First-principles data

ZrPtS4 (space group P2/m); PBE+D3(BJ)-ATM; unit cell volume 119.9 Å³; number of formula units Z 1; volume per atom 19.98 Å³
monoclinic CuSTeY (space group P21/c); r²SCAN; unit cell volume (16 atoms) 347.8 Å³
orthorhombic BaNiO5Yb2 (space group Immm); GGA-PBEsol (remark: doubtful); unit cell volume (18 atoms) 229.0 Å³
BiScO3 (space group Pm-3m); GGA-PBE; unit cell volume 67.56 Å³; number of formula units Z 1